Simulation summary

Ca$_{2}$IrGa$_{6}$ [C2/m] by DFT (r2SCAN) -> E$_{hull}$ 65 meV/atom, cohesion energy 3.68 eV per atom, total DOS at the Fermi energy 0.25 per eV per atom, unrenormalized Sommerfeld coefficient γ$_{0}$ 5.40 mJ/(mol K²), volumetric mass density 6.85 g/cm³, formation energy with SOC -0.531 eV per atom